{"compound": "tetragonal MoFe2Ga4", "space_group": "I4/mmm", "method": "r2SCAN", "stabilization energy of the best altermagnetic state over the best non-altermagnetic state [meV per magnetic atom]": -25.0}